First-principles data

| crystal | space group | system | method | remark | result |
|---|---|---|---|---|---|
| cubic perovskite VKF3 | - | neutral vanadium vacancy defect, 40-atom cell | vdW-DF-cx | not the ground state | total magnetic moment per cell 19 μ_B; maximum spin magnetic moment on a single atom 2.564 μ_B |
| hexagonal Ga2CoZr6H10 | P-62c, No. 190 | - | DFT (r2SCAN) | - | principal EFG component Vzz at the Co site 6.46 ×10²¹ V/m²; EFG asymmetry parameter η at the Co site 0.00; magnitude of the Co quadrupole coupling constant 65.6 MHz; highest Co NQR frequency 14.1 MHz; principal EFG component Vzz at the Ga site 5.07 ×10²¹ V/m²; EFG asymmetry parameter η at the Ga site 0.00 |
| orthorhombic MnSrBaS3 | Pnma, No. 62 | - | r2SCAN+rVV10 | - | average on-site harmonic force constant for barium 78 N/m; average on-site harmonic force constant for strontium 73 N/m; average on-site harmonic force constant for manganese 125 N/m; average on-site harmonic force constant for sulfur 95 N/m |
| RaMnOsO6 | C2 | - | r2SCAN+U | - | electron effective mass m* parallel to the reciprocal axis a* 2.2 mₑ; electron effective mass me* along the b direction 4.6 mₑ; conduction-band effective mass along c 32 mₑ |
| I4/mmm HfH2(101) on I41/amd Sn(101), fit 4 | - | - | r2SCAN+rVV10 | - | work of separation 1.77 J/m2; shortest nearest-neighbor distance across the interface 2.79 Å; work function of the film minus that of the substrate -0.382 eV |
| monoclinic C9H3Cl3N4O5 | P21, No. 4 | - | r2SCAN+rVV10 | - | mean atoms-in-molecules (AIM) charge on C 0.39 e; mean atoms-in-molecules (AIM) charge on H 0.16 e; mean atoms-in-molecules (AIM) charge on O -0.53 e; mean atoms-in-molecules (AIM) charge on N -0.24 e; mean atoms-in-molecules (AIM) charge on Cl -0.12 e |
| hexagonal La2Pd2GeBi | P-6m2, No. 187 | - | DFT (r2SCAN) | - | heat of formation -0.98 eV/atom |
| NbWPt14 | P4/mmm | - | DFT (r2SCAN) | - | Nb 4d projected DOS at the Fermi level (states/eV per Nb atom) 0.36; W 5d projected DOS at the Fermi level (states/eV per W atom) 0.79; Pt 5d projected DOS at the Fermi level (states/eV per Pt atom) 0.74 |
| tetragonal Fe8Cr | I4/mmm, No. 139 | - | DFT (r2SCAN) | - | bulk modulus B 163 GPa |
| R-3m CuCrO2(1-102) with a P4/mmm FePt(001) overlayer | - | - | r2SCAN+rVV10 with HSE06 band edges | this method failed a lab check: a barrier's change between two metals on one substrate | n-type Schottky barrier height 1.51 eV; p-type Schottky barrier height 1.75 eV |
| W-Hf-Ni amorphous alloy (39 at.% Hf and 10 at.% Ni, balance W) | - | - | DFT (r2SCAN) | a learned potential made the glass; some cells are partly ordered; not converged | thermoelectric power at 300 K 3.8 μV K⁻¹ |
| CsK(H6TeO6)(SO4) | P21/c | - | r2SCAN shifted to the HSE06 gap | - | refractive index along the b axis at 589 nm 1.58; refractive index (589 nm, 17° from c) 1.58; refractive index at 589 nm in a direction 19° from the a axis 1.59 |
| monoclinic SnAg2F8 | C2/m, No. 12 | - | DFT (r2SCAN) | - | mean atoms-in-molecules (AIM) charge on Ag 1.32 e; mean atoms-in-molecules (AIM) charge on Sn 2.85 e; mean atoms-in-molecules (AIM) charge on F -0.69 e |
| rhombohedral Hf3Y5N8 | R-3m, No. 166 | - | DFT (r2SCAN) | - | computed band gap 0.00 eV |
| MgO | Fm-3m | Na on Mg's site next to Ti on Mg's site | hybrid DFT (HSE06) | - | pair binding energy (Na(Mg) (q = -1) + Ti(Mg) (q = +2) ⇌ (Na(Mg)–Ti(Mg)) (q = +1), energy released on pairing) 0.95 eV; pair binding energy (Na(Mg) (q = -1) + Ti(Mg) (q = +1) ⇌ (Na(Mg)–Ti(Mg)) (q = 0), energy released on pairing) 0.52 eV; pair binding energy (Na(Mg) (q = -1) + Ti(Mg) (q = 0) ⇌ (Na(Mg)–Ti(Mg)) (q = -1), energy released on pairing) 0.09 eV |
| tetragonal SnBaNa2O4 | I-42m, No. 121 | - | DFT (r2SCAN) | - | electron effective mass 0.42 mₑ |